compound & space group & method & result \\
\hline
sinoite (Si2N2O) & - & revPBE+D3(BJ) & cell volume (20 atoms) 231.0 Å³; volume per atom 11.55 Å³ \\
TiV2Si & P42/mmc & PBE & cell volume (8 atoms) 110.2 Å³ \\
rubidium lithium bismuth chloride RbLi2BiCl6 & R-3, rhombohedral & SevenNet-l3i5 (machine-learned potential) & cell volume (hexagonal axes, Z = 3) 932.5 Å³ \\
W-Cr-Pt compound WCr3Pt4 & C2/m, monoclinic & r²SCAN & cell volume 238.1 Å³; number of atoms in the cell 16 \\
La4BiAs2Te & P2/m, monoclinic & HSE06 & cell volume 256.8 Å³; number of formula units Z 1 \\
scandium indium sulfide ScInS2 & P6_3/mmc, hexagonal & r2SCANh & cell volume 180.3 Å³; number of formula units Z 2 \\
lutetium bismuth selenide LuBiSe3 & R3m, rhombohedral & vdW-DF3-opt2 & cell volume (hexagonal axes) 413.6 Å³; number of formula units Z 3 \\
gold mercury indium telluride AuHg2InTe4 & I-42m, tetragonal & r²SCAN & cell volume (Z = 2) 550.8 Å³ \\
silver gallium aluminum sulfide Ag2GaAlS4 & I-4, tetragonal & r²SCAN & cell volume 341.9 Å³; number of formula units Z 2 \\
Pt-Cu-Ni compound PtCu5Ni & P1, triclinic & PET-OMat-S (machine-learned potential) & cell volume (7 atoms) 85.82 Å³ \\
Cd2TeS & P4/mmm, tetragonal & PBEsol & cell volume 93.63 Å³; number of formula units Z 1; volume per atom 23.41 Å³ \\
In2Ga6As6BiP & Imm2, orthorhombic & GFN1-xTB (tight binding) & cell volume 822.3 Å³; number of atoms in the cell 32 \\
cesium magnesium iodide CsMgI3 & P6_3/mmc, hexagonal & PBEsol & cell volume (Z = 2) 397.6 Å³ \\
GaBNSb & R3m, rhombohedral & rev-vdW-DF2 & cell volume (hexagonal axes, Z = 3) 171.3 Å³ \\
Ga4AlAs2Bi3 & Imm2, orthorhombic & PET-OMat-S (machine-learned potential) & cell volume (Z = 2) 587.5 Å³ \\
Be(BF4)2 & C2, monoclinic & r²SCAN & cell volume (Z = 4) 573.8 Å³ \\